First-principles data

When Ba at the Cs position (Ba_Cs) in ordered Cs0.4Rb0.6Br (C2/m) is calculated with DD-RSH-CAM, the ε(1+/0) − Ev is 7.20 eV and the Ec − ε(1+/0) is 0.21 eV.
We ran r²SCAN with HSE06 band edges on Zr at the Er position (Zr_Er) in NaErS2 (R-3m) (remark: further charges may be stable) and found that its emission linewidth at 300 K for hole capture by the 0 charge state is 0.39 eV.
When Er6Zn23 (Fm-3m) is calculated with DFT-r2SCAN, the second-order elastic constant C11 is 137 GPa, the second-order elastic constant C12 is 64.1 GPa and the second-order elastic constant C44 is 61.4 GPa.
We ran r²SCAN+U on FeTi4(PO4)6 (P-1) and found that its single-axis rms displacement u_rms (Fe, 0 K) is 0.046 Å, its single-axis rms displacement u_rms (Ti, 0 K) is 0.039 Å, its single-axis rms displacement u_rms (P, 0 K) is 0.039 Å and its single-axis rms displacement u_rms (O, 0 K) is 0.060 Å.
We ran DFT-r2SCAN on Hf4SiC2P (P-6m2) and found that its imaginary part of the dielectric constant due to interband transitions at 0.5 eV is 33, its imaginary part of the dielectric constant due to interband transitions at 0.75 eV is 27, its imaginary part of the dielectric constant due to interband transitions at 1 eV is 25, its imaginary part of the dielectric constant due to interband transitions at 1.25 eV is 24, its imaginary part of the dielectric constant due to interband transitions at 1.5 eV is 24 and its imaginary part of the dielectric constant due to interband transitions at 2 eV is 21.
We ran DFT-r2SCAN on a film of NbPt on a-ZrO2 (remark: a learned potential made the glass) and found that its separated-electrode WF is 4.05 eV and its unrelaxed work of separation is 3.19 J m⁻².
We ran DFT-r2SCAN on the 119Sn Mössbauer spectrum of Hf2NbSn (P4/mmm) and found that its chemical isomer shift of tin relative to SnO2 or CaSnO3 is 1.62 mm/s, its quadrupole splitting (QS) at the Sn site is 0.36 mm/s, its principal EFG component Vzz at the Sn site is -4.38 ×10²¹ V/m² and its η of the EFG at Sn is 0.00.
When zinc fluorozirconate (ZnZrF6) (R-3) (at 300 K) is calculated with DFT-r2SCAN, the frequency below which phonons contribute 50% of κL in 100 nm grains is 65 cm⁻¹ and the frequency below which phonons contribute 90% of κL in 100 nm grains is 200 cm⁻¹.
When C14H10N2 (P21/c) (at 0.5 GPa) is calculated with r²SCAN+D4, the computed Eg^dir is 2.744 eV.
When Mn and Ti on each other's sites in TiMn2P12 (C2/c) (charge: 0) is calculated with DFT-r2SCAN, the antisite pair formation energy (nearby sites) is 2.52 eV.
When holes in V2O5 (Cmcm) is calculated with HSE06 + SOC, the maximum PF/τ at 300 K is 25 ×10¹⁰ W/(m K² s), the maximum PF/τ at 600 K is 30 ×10¹⁰ W/(m K² s) and the maximum PF/τ at 900 K is 31 ×10¹⁰ W/(m K² s).
We ran r²SCAN+rVV10 on hexagonal La2O2S (P-3m1) and found that its bulk modulus is 108 GPa.